First-principles data

1. Cr<sub>3</sub>CN in Cmcm, #63, (130) slab: r2SCAN meta-GGA work function 4.16 eV